First-principles data

Task: estimate the DFT-LDA result for tetragonal Sc2HfAlN in #123.
Answer: cell volume V (5 atoms) 80.55 Å³